Calculated properties

RbCoSe<sub>2</sub> (space group I-4m2) was studied in OFR2, where its unit cell volume equals 195.3 Å³ and its number of formula units Z equals 2. Within r²SCAN, cubic Laves phase NdIr<sub>2</sub> is found to have a unit cell volume of 442.5 Å³ and a number of formula units Z of 8. Ti2NbRu3 (space group P4/mmm) was studied in GGA-PBEsol, where its unit cell volume (6 atoms) equals 87.29 Å³ and its volume per atom equals 14.55 Å³. Within HSE, RhCo<sub>3</sub> (space group P-6m2) is found to have a unit cell volume (Z = 1) of 50.09 Å³. Zr<sub>6</sub>CoAl<sub>2</sub> (space group P-62m) was studied in r²SCAN, where its unit cell volume (9 atoms) equals 181.6 Å³. ScTaMnCo (space group P4mm) was studied in GGA-PBEsol, where its unit cell volume equals 57.04 Å³ and its number of atoms in the cell equals 4. La<sub>2</sub>MnAlO<sub>6</sub> (space group P4/mmm) was studied in PET-OMat-S (machine-learned potential), where its unit cell volume (Z = 1) equals 116.4 Å³. InGa<sub>5</sub>Te<sub>5</sub>Se (space group Cm) was studied in MACE-MPA-0+D3(BJ) (machine-learned potential), where its unit cell volume equals 705.1 Å³ and its number of formula units Z equals 2. Within r²SCAN, Y<sub>6</sub>MoSb<sub>2</sub> (space group P-62m) is found to have a unit cell volume of 253.3 Å³, a number of atoms in the cell of 9 and a volume per atom of 28.14 Å³. Within r²SCAN, Hf<sub>2</sub>SnPtS<sub>8</sub> (space group C2/m) is found to have a unit cell volume (Z = 2) of 540.6 Å³. Within LDA, Cu2CoIrS4 (space group Pm) is found to have a unit cell volume of 130.5 Å³ and a number of formula units Z of 1. Within MS2, CsRb<sub>2</sub>Bi (space group Fm-3m) is found to have a unit cell volume of 752.7 Å³ and a number of formula units Z of 4. HfSiC<sub>2</sub> (space group Cm) was studied in GGA-PBEsol, where its unit cell volume (Z = 6) equals 309.7 Å³. Within GGA-PBEsol, Fe<sub>6</sub>Ir<sub>2</sub>RhAu<sub>3</sub> (space group C2/m) is found to have a unit cell volume of 325.2 Å³ and a number of atoms in the cell of 24. Within r²SCAN, KGaGeO<sub>4</sub> (space group C2) is found to have a unit cell volume (Z = 6) of 683.4 Å³. Fe<sub>4</sub>Ni<sub>8</sub>In<sub>3</sub>Ga (space group Pm-3m) was studied in GGA-PBEsol, where its unit cell volume equals 200.8 Å³ and its number of formula units Z equals 1. CsK3Ag4F12 (space group P422) was studied in LDA, where its unit cell volume equals 309.4 Å³ and its number of formula units Z equals 1. Ce2O3 (space group P-3m1) was studied in GGA-PBEsol, where its unit cell volume (5 atoms) equals 73.90 Å³. TaWC (space group P31m) was studied in r²SCAN, where its unit cell volume (9 atoms) equals 117.5 Å³. Within MACE-MPA-0 (machine-learned potential), RbO<sub>4</sub>I (space group F-43m) is found to have a unit cell volume of 597.1 Å³ and a number of atoms in the cell of 24. Within rigid-ion Morse (force field), Sr<sub>2</sub>ZrSnO<sub>6</sub> (space group P4/mbm) is found to have a unit cell volume of 275.1 Å³ and a number of formula units Z of 2. Within GGA-PBEsol, TiCo<sub>2</sub>In (space group Fm-3m) is found to have a unit cell volume of 214.9 Å³ and a number of formula units Z of 4. Ba<sub>3</sub>B<sub>2</sub>Ti<sub>3</sub>O<sub>12</sub> (space group P-62m) was studied in GGA-PBEsol, where its unit cell volume (Z = 1) equals 252.1 Å³ and its volume per atom equals 12.60 Å³. SrCa<sub>3</sub>Ge<sub>2</sub> (space group Pmc2<sub>1</sub>) was studied in N12, where its unit cell volume equals 339.9 Å³, its number of formula units Z equals 2 and its volume per atom equals 28.32 Å³.